Calculated properties

Crystal & Space group & Functional & Remark & Total magnetic moment [μB/formula unit] \\
\hline
GeS & P1 & r2SCAN+D4 & - & 0.00 \\
Fe$_3$Pt$_4$Ni & I4/mmm, tetragonal & DFT (PBEsol) & another spin order may be lower & 10.91 \\
Zr$_2$MoAl & Fm-3m, cubic & r2SCAN meta-GGA & - & 0.00 \\
Sc$_3$CoAg$_2$ & P4/mmm, tetragonal & DFT-LDA & - & 0.00 \\